1. Pnma MoO₃(100) with a P4mm BaTiO₃(110) overlayer: r2SCAN+rVV10 with HSE06 band edges Ev(BaTiO₃) - Ev(MoO₃) 2.21 eV, Ec(BaTiO₃) - Ec(MoO₃) 2.29 eV
2. Ba₂Pt₃Ga₅ in Ibam: DFT (r2SCAN) interband imaginary permittivity ε″ at 0.5 eV 93, interband imaginary permittivity ε″ at 0.75 eV 48, interband imaginary permittivity ε″ at 1 eV 35, interband imaginary permittivity ε″ at 1.25 eV 27, interband imaginary permittivity ε″ at 1.5 eV 24, interband imaginary permittivity ε″ at 2 eV 14
3. GdAlH₆ in R3̄m: DFT (r2SCAN) E_form -0.36 eV/atom
4. film of P4₂/mcm AgTaF₆(001) on Fm3̄m PbTe(100): r2SCAN+rVV10 ideal work of separation (W_sep) 0.541 J m-2, minimum atom–atom distance between film and substrate 2.64 Å, interfacial dipole energy 0.677 eV
5. film of I4₁md TaAs(103) on F4̄3m BeTe(110): r2SCAN+rVV10 (remark: this method failed a lab check: work of separation) ideal work of separation (W_sep) 0.373 J m-2
6. C₁₂H₈O₄ in P1̄: r2SCAN+rVV10 E_hull 167 meV per atom, atomisation energy per atom 5.47 eV/atom, theoretical density 1.65 g/cm³
7. Li₈Sb₂Se in Immm: DFT (r2SCAN) atomic volume 18.2 Å³/atom
8. α-Al₄SiC₄: hybrid DFT (HSE06) (remark: without LO-TO splitting) top zone-centre optical mode 928 cm^-1